First-principles data

SbAsTeSe2 (space group R3m), Te vacancy, in the growth that favours it most by r2SCAN+rVV10 with HSE06 band edges (remark: further charges may be stable) -> ΔE_f(q = +2) with the Fermi energy at the VBM 0.71 eV, ΔE_f(q = 0) with the Fermi energy at the VBM 1.51 eV
monoclinic FeMnP₂ (space group P2₁/m) by DFT (r2SCAN) -> formation energy -0.49 eV/atom
Ag2CdSnSe2S2 (space group Fmm2), F on Se's site by hybrid DFT (HSE06) -> ε(+1/0) − E_v 0.89 eV, E_c − ε(+1/0) 0.01 eV
tetragonal VZrO₄ (space group I4₁/a) by r2SCAN+U shifted to the HSE06 gap -> n_∞ 2.29, ε_∞ 5.24, index of refraction at 589 nm 2.41, static electronic birefringence 0.108, birefringence at a wavelength of 589 nm 0.056, photon energy at which the direct absorption coefficient reaches 1 μm⁻¹ 2.30 eV
orthorhombic In₅Mg (space group Cmmm) by DFT (r2SCAN) -> real part of the dielectric function at 633 nm -43, imaginary part of the relative permittivity at 633 nm 15
trigonal HfTe₂ (0001) covered by cubic Cu₃Au (111) by r2SCAN+rVV10 -> work of separation per unit area 0.866 J/m^2, shortest interfacial contact distance 2.70 angstrom, work function of Cu₃Au minus that of HfTe₂ 0.141 eV
Fe9O10 (space group P-1) by r2SCAN+U -> rigidity modulus 65.0 GPa, Young's modulus E 172 GPa, transverse contraction ratio 0.33, volumetric mass density 5.55 g cm⁻³, bulk modulus under hydrostatic loading 164 GPa, elastic anisotropy index Aᵁ 0.16
hexagonal In₆Pd₅La₇Ge₃ (space group P6̄) by DFT (r2SCAN) -> electron occupation of the 5s subshell per indium atom 1.1, DOS-weighted average of E − E_F over occupied In 5s states -5.55 eV, electron occupation of the 5p subshell per indium atom 2.0, DOS-weighted average of E − E_F over occupied In 5p states -2.19 eV, electron occupation of the 4s subshell per germanium atom 1.3, DOS-weighted average of E − E_F over occupied Ge 4s states -8.47 eV
tetragonal BiAlSr₂O₆ (space group I4/m) by SevenNet-0 (machine-learned potential) -> lowest optical phonon frequency at Γ (imaginary shown as negative) -50.46 cm^-1
ScGa₃/GaN (0001) Schottky junction by r2SCAN with HSE06 band edges (remark: this method failed its lab check) -> E_c − E_F at the interface 0.91 eV, E_F − E_v at the interface 2.24 eV
tetragonal AlGa₄Mg₂ (space group I4/mmm) by DFT (r2SCAN) -> interband contribution to ε_2 at 0.5 eV 52, interband contribution to ε_2 at 0.75 eV 44, interband contribution to ε_2 at 1 eV 58, interband contribution to ε_2 at 1.25 eV 44, interband contribution to ε_2 at 1.5 eV 33, interband contribution to ε_2 at 2 eV 51
tetragonal ZnTaZr₂ (space group P4/mmm) by DFT (r2SCAN) -> reflection dip wavelength λ_dip 620 nm, reflectance at the local minimum of the reflection spectrum 47 %
orthorhombic PtRhWV (space group Pmmm) by DFT (r2SCAN) -> intrinsic resistivity at 300 K 10.4 μΩ·cm
tetragonal SnAlGa₄Ni₆ (space group I4/mmm) by MACE-MPA-0 (machine-learned potential) -> incompressibility 148 GPa
trigonal Ba₂₄InSb₇B₈O₂₄ (space group P3̄m1) by DFT (r2SCAN) -> volumetric mass density 4.92 g cm⁻³, signed distance to the hull of all other phases (positive above) 11 meV per atom, E_coh 5.41 eV/atom
rhombohedral InRh₄MgSc₂ (space group R3̄m) by DFT (r2SCAN) -> mean Sc Bader volume 9.8 Å3, mean Mg Bader volume 5.3 Å3, mean Rh Bader volume 21.8 Å3, mean In Bader volume 15.8 Å3
tetragonal PtRh₃Ba₂Sb₄ (space group P4̄m2) by DFT (r2SCAN) -> electric field gradient V_zz at Ba 0.82 ×10²¹ V/m², Ba quadrupolar asymmetry parameter η_Q 0.63, magnitude of the Ba quadrupole coupling constant 4.69 MHz, max. NQR freq. (Ba) 2.49 MHz
Tl3NbSe3S (space group R3m) by r2SCAN+rVV10 -> electric field gradient V_zz at Se -4.80 ×10²¹ V/m², Se quadrupolar asymmetry parameter η_Q 0.27, electric field gradient V_zz at S -2.98 ×10²¹ V/m², S quadrupolar asymmetry parameter η_Q 0.00, magnitude of the S quadrupole coupling constant 5.00 MHz, max. NQR freq. (S) 2.50 MHz
tetragonal CoAcSr₂O₅ (space group I4/mcm) by r2SCAN+U -> maximum integrated spin magnetization within an atomic sphere 2.75 Bohr magnetons
I41/amd WB(001) on F-43m GaAs(110) by r2SCAN+rVV10 -> shortest interfacial contact distance 2.21 angstrom, interfacial dipole energy 0.06 eV
monoclinic VP₂O₇ (space group P2₁), temp. 300 K by r2SCAN+U -> phonon thermal conductivity in the a direction inside one 100 nm grain 3.6 W m⁻¹ K⁻¹, phonon thermal conductivity in the b direction inside one 100 nm grain 2.2 W m⁻¹ K⁻¹, intragranular κ_lat along the c axis (grain size 100 nm) 2.7 W m⁻¹ K⁻¹
orthorhombic In₄GaP₂As₃ (space group Imm2), (001)-plane biaxial strain: +3% by hybrid DFT (HSE06) -> theoretical direct gap E_g,dir 0.544 eV, strain energy per atom 13.05 meV per atom, avg. in-plane stress (+ = tension) 2.580 GPa
PbO2 (space group Pnma) by DFT (r2SCAN) -> mean Pb Bader volume 14.0 Å3, mean O Bader volume 13.0 Å3
orthorhombic RhTa₂Ti₅ (space group Fmm2) by DFT (r2SCAN) -> volume-normalised absorption cross-section of a small spherical particle in water over 400–700 nm 14 μm²/μm³, volume-normalised absorption cross-section of a small spherical particle in water over 700–1350 nm 4.1 μm²/μm³
tetragonal In₃CuP₂Te₂ (space group P4̄m2) by r2SCAN+rVV10 -> volume 27.6 Å3/atom
orthorhombic SnCu₄Ni (space group Pmmn) by DFT (r2SCAN) -> volume 12.9 Å3/atom
monoclinic Zn₁₁AuMg (space group C2/m) by DFT (r2SCAN) -> Au-5d N(E_F) per eV per Au atom 0.063, Zn-3d N(E_F) per eV per Zn atom 0.007
CaN2 (space group I4/mmm) by DFT (r2SCAN) -> bare plasma frequency ω_pl 1.04 eV, square root of the mean-square Fermi velocity 2.44 ×10⁵ m/s, interconnect figure of merit ρλ 127 ×10⁻¹⁶ Ω m², smallest intraband plasma frequency 0.72 eV, ω_p,max 1.49 eV, best-axis ρλ 77.0 ×10⁻¹⁶ Ω m²
LaCuZnP2 (space group P3m1) by DFT (r2SCAN) -> centre of gravity of the occupied Zn 3d states with respect to the top of the valence band -7.74 eV, electron occupation of the 3p subshell per phosphorus atom 4.2, centre of gravity of the occupied P 3p states with respect to the top of the valence band -3.24 eV
(010)-oriented triclinic OsLa₆I₁₀ surface (space group P1̄), outermost layer I, subsurface I and LaI, from the bulk band edges by r2SCAN+rVV10 -> VBM depth below vacuum 4.07 eV
Cu2HgGeTeS3 (space group Cm) by hybrid DFT (HSE06) -> theoretical band gap 0.91 eV
tetragonal AlRu₂Ge (space group P4/mmm) by DFT (r2SCAN) -> Ru-4d N(E_F) per eV per Ru atom 0.67, Al-3p N(E_F) per eV per Al atom 0.097, Ge-4s N(E_F) per eV per Ge atom 0.021, Ge-4p N(E_F) per eV per Ge atom 0.092